At the r²SCAN level, Mg2Ga5 (space group I4/mmm) shows a unit cell volume of 518.8 Å³ and a number of atoms in the cell of 28.
According to r²SCAN, Mg<sub>5</sub>Au<sub>2</sub>Ge (space group No. 55) has a unit cell volume (16 atoms) of 309.0 Å³.
At the SevenNet-0 (machine-learned potential) level, MgIn (space group No. 221) shows a unit cell volume of 47.48 Å³ and a number of atoms in the cell of 2.
According to r²SCAN, Nb<sub>2</sub>MoS<sub>8</sub> (space group No. 12) has a volume of the conventional unit cell of 559.6 Å³ and a number of formula units Z of 2.
According to LDA, CdSnSTe (space group No. 160) has a unit cell volume (hexagonal axes) of 294.6 Å³, a number of atoms in the cell of 12 and a volume per atom of 24.55 Å³.
According to r²SCAN+rVV10, C<sub>22</sub>H<sub>24</sub>N<sub>4</sub>O<sub>4</sub>Zn (space group No. 2) has a volume of the conventional unit cell of 532.9 Å³ and a number of atoms in the cell of 55.
According to LDA, GeSi (space group No. 45) has a cell volume V (16 atoms) of 300.5 Å³.
At the r²SCAN level, Ta2VC2Si (space group I4mm) shows a volume of the conventional unit cell (Z = 2) of 156.1 Å³ and a volume per atom of 13.01 Å³.
According to optB88-vdW, MoRuAg (space group No. 107) has a cell volume of 98.09 Å³ and a number of formula units Z of 2.
At the rVV10 level, tetradymite-type Bi<sub>2</sub>Te<sub>2</sub>Se (space group No. 166) shows a unit-cell volume (hexagonal axes) of 510.0 Å³ and a number of formula units Z of 3.
At the PET-OMat-S (machine-learned potential) level, Pd3Cd3Sb2 (space group Pm) shows a unit cell volume of 163.2 Å³, a number of formula units Z of 1 and a volume per atom of 20.40 Å³.
At the r²SCAN level, Y<sub>2</sub>Co<sub>2</sub>Pd (space group No. 139) shows a cell volume V of 192.4 Å³ and a number of atoms in the cell of 10.
At the r²SCAN level, HfZr<sub>3</sub>C<sub>4</sub> (space group No. 187) shows a volume of the unit cell of 210.2 Å³, a number of formula units Z of 2 and a volume per atom of 13.14 Å³.
At the r²SCAN level, GdSc<sub>3</sub>O<sub>6</sub> (space group No. 61) shows a conventional cell volume of 984.0 Å³ and a number of atoms in the cell of 80.
At the PET-OMAD-S (machine-learned potential) level, Cd<sub>2</sub>SeTe (space group No. 160) shows a volume of the conventional unit cell (hexagonal axes) of 373.5 Å³ and a number of formula units Z of 3.
According to rev-vdW-DF2, HfVSn<sub>2</sub>S<sub>8</sub> (space group No. 156) has a unit-cell volume of 256.3 Å³ and a number of formula units Z of 1.
At the PET-OMat-S (machine-learned potential) level, Pd3IrPt2Ge3 (space group Pm) shows a unit cell volume of 140.6 Å³, a number of formula units Z of 1 and a volume per atom of 15.62 Å³.
According to GGA-PBEsol, Ta<sub>2</sub>MoO<sub>8</sub> (space group No. 35) has a volume of the conventional unit cell (22 atoms) of 303.7 Å³ and a volume per atom of 13.80 Å³.
At the GGA-PBEsol level, Ba<sub>4</sub>BiSbO<sub>8</sub> (space group No. 65) shows a cell volume of 487.4 Å³, a number of atoms in the cell of 28 and a volume per atom of 17.41 Å³.
According to r²SCAN, HfTa2NbSi4 (space group Pmm2) has a volume of the conventional unit cell of 130.5 Å³ and a number of atoms in the cell of 8.
At the r²SCAN level, SrV<sub>2</sub>SiO<sub>8</sub> (space group No. 147) shows a unit-cell volume of 157.3 Å³ and a number of formula units Z of 1.
At the r²SCAN+rVV10 level, spinel HgIn<sub>2</sub>S<sub>4</sub> shows a volume of the unit cell (Z = 8) of 1292 Å³.
At the PET-MAD-S 1.6 (machine-learned potential) level, CdMgS<sub>2</sub> (space group No. 156) shows a unit cell volume of 96.04 Å³ and a number of formula units Z of 1.
At the TM level, MgLuNO (space group No. 123) shows a cell volume V of 47.38 Å³, a number of formula units Z of 1 and a volume per atom of 11.85 Å³.